When NaCaAs [Pnma] is calculated with r2SCAN+rVV10, the cell volume V is 289.4 Å³ and the number of formula units Z is 4.
We ran r2SCAN+D3(BJ) on 2H-WSe<sub>2</sub> and found that its unit cell volume (6 atoms) is 123.3 Å³.
When cubic Ti<sub>6</sub>AuGa [Pm-3] is calculated with r2SCAN+rVV10, the conventional cell volume (Z = 1) is 129.4 Å³.
We ran MACE-MPA-0 (machine-learned potential) on Sc2SnO2 [I4/mmm] and found that its unit cell volume (10 atoms) is 174.1 Å³ and its volume per atom is 17.41 Å³.
When IrPd3 [Pm-3m] is calculated with WC, the unit cell volume (4 atoms) is 58.02 Å³.
When rhombohedral SrCu<sub>4</sub>As<sub>2</sub> [R-3m] is calculated with MACE-MPA-0 (machine-learned potential), the conventional cell volume (hexagonal axes, 21 atoms) is 362.7 Å³.
We ran r2SCAN+rVV10 on InTaSe2 [P-6m2] and found that its volume of the conventional unit cell is 93.40 Å³ and its number of formula units Z is 1.
We ran r2SCAN on orthorhombic CaCoRh<sub>2</sub>Si<sub>2</sub> [Cmmm] and found that its unit cell volume is 181.9 Å³ and its number of formula units Z is 2.
When orthorhombic BaCaZr<sub>2</sub>O<sub>6</sub> [Cmmm] is calculated with PBEsol, the unit cell volume is 280.3 Å³ and the number of formula units Z is 2.
We ran r2SCAN+rVV10 on CaY3Se4 [I4/mmm] and found that its unit-cell volume (16 atoms) is 383.0 Å³ and its volume per atom is 23.94 Å³.
We ran r2SCAN on monoclinic Bi<sub>4</sub>CoS<sub>7</sub> [C2/m] and found that its volume of the conventional unit cell is 583.2 Å³, its number of atoms in the cell is 24 and its volume per atom is 24.30 Å³.
When Bi2O2Te [I4/mmm] is calculated with PBE+D4, the unit cell volume (10 atoms) is 205.0 Å³.
We ran r2SCAN+rVV10 on orthorhombic HgCdS<sub>2</sub> [Pna2<sub>1</sub>] and found that its conventional cell volume is 405.1 Å³ and its number of formula units Z is 4.
We ran r2SCAN+rVV10 on tetragonal BiScTe [P4/nmm] and found that its unit cell volume is 169.6 Å³ and its number of atoms in the cell is 6.
When rocksalt BeO is calculated with PBEsol+D3(BJ), the conventional cell volume (8 atoms) is 47.27 Å³.
When tetragonal Nb<sub>2</sub>TaVSn<sub>4</sub>Sb<sub>4</sub> [I4mm] is calculated with PET-OMat-S (machine-learned potential), the cell volume V (Z = 2) is 526.4 Å³ and the volume per atom is 21.93 Å³.
When Pd4Al3Ge [R3] is calculated with PBE, the cell volume V (hexagonal axes, 24 atoms) is 359.3 Å³.
When Ti3Mo [Fm-3m] is calculated with r2SCAN (remark: doubtful), the cell volume V (Z = 4) is 265.0 Å³.
When HPbOBr [Pnma] is calculated with r2SCAN, the volume of the conventional unit cell (16 atoms) is 307.5 Å³.
When Ti3TeSe6 [P-3m1] is calculated with r2SCAN+rVV10, the unit-cell volume is 235.9 Å³ and the number of formula units Z is 1.
When monoclinic MoIr<sub>4</sub>Cu<sub>3</sub>Al<sub>4</sub> [C2] is calculated with PET-OMat-S (machine-learned potential), the volume of the unit cell is 336.2 Å³ and the number of formula units Z is 2.
When Pt2SnSi [P212121] is calculated with r2SCAN, the conventional cell volume is 289.0 Å³ and the number of formula units Z is 4.
We ran PET-OMat-S (machine-learned potential) on thiospinel CuIr<sub>2</sub>S<sub>4</sub> and found that its volume of the conventional unit cell (Z = 8) is 976.7 Å³.
When cubic ZrW<sub>2</sub> [Fd-3m] is calculated with PBE, the conventional cell volume (Z = 8) is 447.5 Å³.